AgZn2InS4 (I-42m), Sr_Ag defect; r2SCAN with HSE06 band edges; transition level above valence band (+1/0) 2.15 eV; transition level below conduction band (+1/0) 0.03 eV
Ag2P7 (C2/m); r²SCAN; electron mass (at 4° from the normal to the ab plane) 0.46 m_e; electron mass (at 4° from a) 0.82 m_e; electron mass (along b) 1.4 m_e
SrCu4Zn9 (I4/mcm); r²SCAN; field gradient Vzz (Sr) 0.34 ×10²¹ V/m²; field gradient's asymmetry (Sr) 0.00; quadrupole coupling size (Sr) 2.54 MHz; highest NQR line (Sr) 0.424 MHz; field gradient Vzz (Cu) -0.94 ×10²¹ V/m²; field gradient's asymmetry (Cu) 0.71
TaW2VP4 (P-6m2); PBEsol; lowest optical phonon at the zone centre (negative if imaginary) 101.1 cm⁻¹; resistivity from phonons at 300 K (in the basal plane) 16.37 μΩ cm; electron-phonon coupling constant λ 0.276; electrons' mean free path at 300 K 8.300 nm
Li2Y2FeS5 (P-1); r²SCAN; largest atomic moment 3.06 μB; magnetisation 0.00 T; size of the spin polarisation at Fermi level 0.00 %; lead of parallel spins over the best other order -171 meV per magnetic atom
LaMg11Cu (C2/m); r²SCAN; quadrupole coupling size (Cu) 7.59 MHz; highest NQR line (Cu) 3.82 MHz
Bi2CuO4 (I4/mmm), (100) surface plane, 5.9 Å film; r2SCAN+SOC (remark: doubtful: it includes the strain energy of another functional's geometry); surface energy 0.79 J/m²
K2TiS3 (C2/c); r2SCAN with spin–orbit coupling; undoped conductivity over relaxation time (best conducting, 900 K) 0.0063 ×10¹⁸ per Ω m s; undoped conductivity over relaxation time (second, 900 K) 0.00030 ×10¹⁸ per Ω m s; undoped conductivity over relaxation time (third, 900 K) 6.4e-05 ×10¹⁸ per Ω m s
amorphous Hf19.6Al8.4Ta5.7O66.2; r2SCAN+rVV10 (remark: a learned potential made the glass); density 8.06 g/cm³
Mn(CO3)(SO4) (P21/m); r2SCAN+U+rVV10; volume 11.8 Å³ per atom
Sc5Mg2Rh2Pt (P4/mbm); r²SCAN; plasma frequency 2.56 eV; rms Fermi velocity 2.40 ×10⁵ m/s; resistivity times mean free path 21.6 ×10⁻¹⁶ Ω m²; lowest plasma frequency 2.04 eV; highest plasma frequency 3.36 eV; resistivity times mean free path along best axis 16.5 ×10⁻¹⁶ Ω m²
In2Se3 (Cc); HSE06; theoretical band gap 1.48 eV; vs expt.: In2Se3 (phase not stated): band gap = 1.3 eV